First-principles data

LaN<sub>2</sub>OTa [I2<sub>1</sub>2<sub>1</sub>2<sub>1</sub>] / r2SCAN meta-GGA / net magnetic moment: 0.00 μB per formula unit
BeC<sub>6</sub>Fr<sub>2</sub>N<sub>6</sub>Os [Fm-3m] / r2SCAN+rVV10 / total spin moment: 0.00 μB per formula unit
IrNi<sub>3</sub>O<sub>6</sub> [R3] / r2SCAN meta-GGA / net magnetic moment per f.u.: 3.0 μ_B
Al<sub>25</sub>Co<sub>21</sub>Cu<sub>6</sub>Ge<sub>2</sub> [Pmmm] / r2SCAN meta-GGA (remark: the magnetic order is undecided) / total magnetic moment per formula unit: 12.60 μB